According to DFT-PBEsol, Rb2KAsClF5 (space group I4mm) has a unit cell volume of 480.1 Å³ and a number of formula units Z of 2. According to DFT-PBE, potarite (PdHg) (space group P4/mmm) has a unit cell volume of 36.17 Å³ and a number of formula units Z of 1. At the r²SCAN+rVV10 level, Ga3Se4 (space group P-43m) shows a unit cell volume of 176.9 Å³, a number of atoms in the cell of 7 and a volume per atom of 25.27 Å³. According to DFT-r2SCAN, Mg2Rh3Al2 (space group I4/mmm) has a unit cell volume (14 atoms) of 206.2 Å³. At the DFT-r2SCAN level, TiAl3-type VPt3 shows a unit cell volume (Z = 2) of 117.8 Å³. At the TM level, YAu2Si2 (space group I4/mmm) shows a unit cell volume (Z = 2) of 179.6 Å³ and a volume per atom of 17.96 Å³. At the DFT-HSE06 level, CaMg2NP (space group P4/mmm) shows a unit cell volume (Z = 1) of 82.40 Å³. According to r²SCAN+U+rVV10, CoMoTeO6 (space group P2_12_12) has a unit cell volume of 231.1 Å³ and a number of formula units Z of 2. At the DFT-r2SCAN level, In5Sn (space group Cmmm) shows a unit cell volume of 319.2 Å³, a number of formula units Z of 2 and a volume per atom of 26.60 Å³. At the DFT-r2SCAN level, apatite-type Pb5(PO4)3I shows a unit cell volume (Z = 2) of 676.2 Å³ and a volume per atom of 16.10 Å³. According to rev-vdW-DF2, In6AlGaSe6S2 (space group P1) has a unit cell volume of 444.8 Å³ and a number of atoms in the cell of 16. At the MACE-MPA-0 (machine-learned potential) level, Ta2Mo3C2N3 (space group P3m1) shows a unit cell volume (10 atoms) of 106.3 Å³. At the DFT-r2SCAN level, BaTiO3 (space group Cmc2_1) shows a unit cell volume of 260.2 Å³ and a number of formula units Z of 4. At the r²SCAN+rVV10 level, Ge6PbTe8 (space group R-3) shows a unit cell volume (hexagonal axes, 45 atoms) of 1381 Å³. At the DFT-PBEsol level, RuRhAl2 (space group P4/mmm) shows a unit cell volume of 52.53 Å³ and a number of formula units Z of 1. According to DFT-PBEsol, TiNiGa (space group P-62m) has a unit cell volume of 120.8 Å³ and a number of atoms in the cell of 9.